Q: What does SOGGA give for Bi substituting for Se in Sr2Mn2OSe2F2 in I4/mmm (1 in 8)?
A: The theoretical width of the largest electronic gap close to E_F is 0.286 eV and the theoretical energy of the lowest unoccupied state relative to the highest occupied state is 0.000 eV.

Q: What does r²SCANh give for Nb incorporated on the Hg sublattice in stannite Cu2HgSiTe4 (1 in 5)?
A: The theoretical width of the largest electronic gap close to E_F is 0.448 eV.

Task: estimate the DD-RSH-CAM result for A-type yttrium oxide in P-3m1.
Answer: theoretical width of the largest electronic gap close to E_F 6.960 eV and theoretical energy of the lowest unoccupied state relative to the highest occupied state 6.960 eV
Experimentally, Y2O3 (Ia-3) has a band gap of 5.6 eV (approximate).

Q: What does PBEsol give for LaMnF5 in C2/c (remark: not the ground state)?
A: The theoretical width of the largest electronic gap close to E_F is 2.167 eV and the theoretical energy of the lowest unoccupied state relative to the highest occupied state is 2.167 eV.